CaHg2 [P6/mmm, hexagonal] by r2SCAN meta-GGA -> (s11 + s12) at T = 0 K 7.03 1/TPa, S13 at 0 K -2.44 1/TPa, S33 at 0 K 20.1 1/TPa